Compound & Symmetry & Functional & Result \\
\hline
Y$_2$MgSe$_4$ & Pnma & r²SCAN+rVV10 & density-of-states mass of conduction electrons 1.0 mₑ; effective density of states at the conduction band edge at room temperature 2.5e+19 cm⁻³; CB1–CB2 separation 0.00 eV; effective hole mass 0.61 mₑ; hole DOS effective mass 0.67 mₑ; effective valence band density of states (300 K) 1.4e+19 cm⁻³ \\
LiEuF3 & Pm-3m & r²SCAN & density-of-states mass of conduction electrons 0.57 mₑ; effective density of states at the conduction band edge at room temperature 1.1e+19 cm⁻³; CB1–CB2 separation within the CBM spin channel 0.00 eV; energy offset to the CBM of the other spin channel 0.93 eV; effective hole mass 39 mₑ; energy separation to the next valence band of the same spin 0.00 eV \\